Calculated properties

compound & space group & functional & calculated excitation energy of the lowest bright exciton (using the G0W0 quasiparticle gap) [eV] \\
\hline
geikielite (MgTiO3) & R-3 & the Bethe-Salpeter equation (on r2SCAN's bands, from G0W0's gap) & 4.89 \\